trigonal NbP₂Ta (P3̄m1) by SevenNet-0 (machine-learned potential) => volume of the unit cell (8 atoms) 128.9 Å³, volume per atom 16.12 Å³
monoclinic Co₂Mn₅ (C2/c) by GGA-PBEsol => cell volume V (Z = 4) 283.7 Å³
orthorhombic Ga₂Ti₃V₃ (Pmm2) by r²SCAN => cell volume V 121.4 Å³, number of atoms in the cell 8, volume per atom 15.18 Å³
orthorhombic Ag₂CaS₄Si (Pmn2₁) by r²SCAN => unit cell volume 370.4 Å³, number of formula units Z 2
monoclinic Au₂O₃S (P2₁/c) by r²SCAN => unit cell volume (24 atoms) 396.1 Å³
rhombohedral Co₆Fe (R3̄m) by PET-OMat-S (machine-learned potential) => volume of the unit cell (hexagonal axes, 21 atoms) 230.9 Å³, volume per atom 11.00 Å³
Rh7Si (Pmm2) by r²SCAN => unit cell volume 108.6 Å³, number of formula units Z 1, volume per atom 13.58 Å³
rhombohedral C₃Ga₆N₂ (R3̄m) by HSE => unit cell volume (hexagonal axes) 399.3 Å³, number of formula units Z 3
rock-salt terbium nitride by rev-vdW-DF2 => cell volume 118.9 Å³, number of formula units Z 4, volume per atom 14.86 Å³
hexagonal WS₂ (tungsten disulfide) (P6₃/mmc) by LDA => cell volume 102.1 Å³, number of formula units Z 2
Sr5CaAs4P2 (Amm2) by PET-OMAD-S (machine-learned potential) => unit cell volume (Z = 2) 679.2 Å³
hexagonal CoGeMn (P6₃/mmc) by LDA => unit cell volume (6 atoms) 67.68 Å³, volume per atom 11.28 Å³
triclinic BaZnP₂O₇ (barium zinc pyrophosphate) (P1̄) by r2SCANh => cell volume 287.1 Å³, number of formula units Z 2
LuYOsAg (F-43m) by GGA-PBEsol => cell volume V (16 atoms) 318.9 Å³
orthorhombic Cu₄Hf₃Si₄ (Immm) by PET-OMAD-S (machine-learned potential) => unit cell volume 315.6 Å³, number of atoms in the cell 22
orthorhombic Cd₂PbSe₃ (Imm2) by r²SCAN => unit cell volume 385.8 Å³, number of formula units Z 2